Calculated properties

Cd₃ZnSe₄ (space group R3m) by DD-r²SCANH -> calculated smallest direct gap 1.917 eV
Ag2PbSnCl6 (space group R3) by DFT-HSE06 -> calculated smallest direct gap 4.161 eV, hole mass (harmonic mean over directions) 2.077 m_e, shear modulus (Hill average) 3.00 GPa, Young's modulus (Hill average) 8.42 GPa, elastic constant C11 24.09 GPa, elastic constant C12 18.67 GPa